crystal & space group & method & flat-surface absorptance averaged over the solar spectrum [%] & plasmonic figure of merit −ε′/ε″ at 633 nm & 633 nm reflectivity [%] & reflectance contrast between polarisations at 633 nm [points] \\
\hline
GeSb4Se4 & P-3m1, No. 164 & r²SCAN+D4 & 44 & 0.00 & 59 & 4 \\